Calculated properties

V₅Se₄S₄ in C2/m, monoclinic; r2SCAN meta-GGA; stiffness coefficient c44: 55.9 GPa; stiffness coefficient c55: 50.8 GPa; stiffness coefficient c66: 39.8 GPa; stiffness coefficient c15: -7.8 GPa; stiffness coefficient c25: 6.9 GPa; stiffness coefficient c35: -9.0 GPa
Ni₂Ta₃Hf in Fmm2, orthorhombic; r2SCAN meta-GGA; stiffness coefficient c11: 339 GPa; stiffness coefficient c12: 141 GPa; stiffness coefficient c13: 128 GPa; stiffness coefficient c22: 279 GPa; stiffness coefficient c23: 217 GPa; stiffness coefficient c33: 269 GPa
NiTi₂ in I4/mmm, tetragonal; r2SCAN meta-GGA; stiffness coefficient c11: 254 GPa; stiffness coefficient c12: 92.5 GPa; stiffness coefficient c13: 122 GPa; stiffness coefficient c33: 191 GPa; stiffness coefficient c44: 78.4 GPa; stiffness coefficient c66: 60.2 GPa
MoMnF₅ in C2/c, monoclinic; r2SCAN+U (remark: elastically unstable); stiffness coefficient c44: 1.2 GPa; stiffness coefficient c55: 47.2 GPa; stiffness coefficient c66: 5.2 GPa; stiffness coefficient c15: 45.5 GPa; stiffness coefficient c25: -17.8 GPa; stiffness coefficient c35: -12.7 GPa
Ag2Au2Zn7 in C2/m; r2SCAN meta-GGA; stiffness coefficient c44: 54.0 GPa; stiffness coefficient c55: 33.5 GPa; stiffness coefficient c66: 54.8 GPa; stiffness coefficient c15: -3.0 GPa; stiffness coefficient c25: -4.1 GPa; stiffness coefficient c35: -0.4 GPa
SrNb5Se8 in C2/m; r2SCAN meta-GGA; stiffness coefficient c46: 11.9 GPa
ScSbO4 in I41md; r2SCAN meta-GGA; stiffness coefficient c11: 415 GPa; stiffness coefficient c12: 4.7 GPa; stiffness coefficient c13: 127 GPa; stiffness coefficient c33: 396 GPa; stiffness coefficient c44: 101 GPa; stiffness coefficient c66: 33.5 GPa
WNa₃O₄Cl in P4/nmm, tetragonal; r2SCAN meta-GGA; stiffness coefficient c11: 79.2 GPa; stiffness coefficient c12: 21.4 GPa; stiffness coefficient c13: 22.2 GPa; stiffness coefficient c33: 70.2 GPa; stiffness coefficient c44: 21.3 GPa; stiffness coefficient c66: 24.4 GPa
La3InSe6 in Cmc21; r2SCAN+rVV10; stiffness coefficient c11: 94.0 GPa; stiffness coefficient c12: 32.2 GPa; stiffness coefficient c13: 36.9 GPa; stiffness coefficient c22: 78.9 GPa; stiffness coefficient c23: 31.0 GPa; stiffness coefficient c33: 96.1 GPa
Au₄Pd₃Cr in Immm, orthorhombic; r2SCAN meta-GGA; stiffness coefficient c11: 201 GPa; stiffness coefficient c12: 145 GPa; stiffness coefficient c13: 137 GPa; stiffness coefficient c22: 199 GPa; stiffness coefficient c23: 137 GPa; stiffness coefficient c33: 200 GPa
TlSrVO4 in P212121; r2SCAN meta-GGA; stiffness coefficient c44: 31.8 GPa; stiffness coefficient c55: 30.4 GPa; stiffness coefficient c66: 26.3 GPa
C15H13BrN2 in P-1; r2SCAN+rVV10; stiffness coefficient c44: 2.8 GPa; stiffness coefficient c55: 8.7 GPa; stiffness coefficient c66: 3.2 GPa; stiffness coefficient c14: 0.7 GPa; stiffness coefficient c15: 2.2 GPa; stiffness coefficient c16: 0.3 GPa